DFT results

rVV10 run on C₄H₁₂Br₂CuN₂₀ [P4nc] finished: volume of the conventional unit cell = 841.2 Å³, number of atoms in the cell = 78
EAM (force field) run on TiNiAl2 [P4/mmm] (remark: doubtful: it relaxed to a cell whose proportions differ from the given one's by over 8%) finished: volume of the conventional unit cell = 62.01 Å³, number of atoms in the cell = 4
r²SCAN run on V₁₀Ga₆N [P3̄1m] finished: volume of the conventional unit cell = 224.4 Å³, number of atoms in the cell = 17
GGA-PBEsol run on CaLa2TiO6 [R-3] finished: volume of the conventional unit cell (hexagonal axes) = 400.9 Å³, number of atoms in the cell = 30